Computed values

GFN1-xTB (tight binding) run on Ag7Cu (Pmmm, no. 47) finished: total energy with respect to the P4/mmm structure = 7.18 meV per atom